Computed values

Crystal & Space group & Theory & Result \\
\hline
Nb4Hf2C3 & C2/m, No. 12 & r²SCAN & cell volume (18 atoms) 265.8 Å³ \\
SrCoNiP2 & I-4m2 & PBEsol & volume of the unit cell 160.6 Å³; number of atoms in the cell 10 \\
IrPTe & Pmn21, No. 31 & MACE-MPA-0 (machine-learned potential) & conventional cell volume 118.1 Å³; number of atoms in the cell 6 \\
Pb2CoWO6 & R3, No. 146 & PBE & unit cell volume (hexagonal axes) 392.4 Å³; number of atoms in the cell 30 \\